DFT results

* sulvanite Cu3VS4 [P-43m, cubic]: r²SCAN with spin–orbit coupling (remark: The undoped crystal's own electrons and holes change the coefficient by 10 μV/K or more up to 10¹⁸ per cm³ at 900 K, and the second set's often at heavier doping and lower temperature too. Those values hang on the gap, and on giving electrons and holes the same relaxation time. r2SCAN usually makes a gap too narrow. HSE06 gives these bands a gap of 2.01 eV) undoped electrical conductivity over relaxation time at 600 K 0.00017 ×10¹⁸ per Ω m s, undoped electrical conductivity over relaxation time at 900 K 0.014 ×10¹⁸ per Ω m s
* 1L ZrSe3/Zn (0001): r²SCAN+rVV10 with HSE06 band edges (remark: the sheet didn't stay whole; this method failed a lab check: a barrier's change between two contacts, against spectra) electron barrier height 0.584 eV, hole barrier height 0.64 eV
* Tl2CeAg2S4 [C2/m, monoclinic]: AMSET (on HSE06's bands) electron drift mobility in the photodiode 0.4 cm2/V·s, μp in the photodiode 3.5 cm2/V·s
* Al2BiSbO8 [Immm, orthorhombic]: DFT-HSE06 volume per atom 10.6 Å^3/atom
* VPSe [Immm, orthorhombic]: BEEF-vdW D(E) averaged from about 0.2 eV below to about 0.2 eV above EF 0.792 states/eV per atom, DOS spin polarization near EF 23.63 %, largest atomic spin magnetic moment 0.378 μ_B
* Cu2Si3B2S10 [C222, orthorhombic], bands: hse06, direction: fastest, kelvin: 300, field: 20, length: 50: ensemble Monte Carlo (on r²SCAN's valleys corrected by HSE06) electron vd,max 0.71 10⁷ cm/s, field required for 90% of maximum electron velocity 78 kV/cm, relative decrease in electron velocity between the peak-velocity field and twice that field 10 %, electron drift velocity under an applied field of 20 kV/cm 0.29 10⁷ cm/s, ensemble-averaged electron energy at a field strength of 20 kV/cm 0.051 eV, average electron transit velocity for the first 50 nm traveled in a 20 kV/cm field 0.27 10⁷ cm/s
* VHP2O7 [P2_1, monoclinic]: r²SCAN+U net magnetization 0.18 μ_B/atom
* orthorhombic RuSb2 (010)/rock-salt MgO (100), coincidence cell 2: r²SCAN+rVV10 work of separation 0.373 J m-2, shortest film–substrate distance 3.15 Å, interface dipole 0.354 eV